| crystal | functional | heat of formation [eV per atom] | experiment |
|---|---|---|---|
| monoclinic B2S3 | BEEF-vdW | -0.45 | formation enthalpy -60.3 kcal/mol (298.15 K, crystalline) |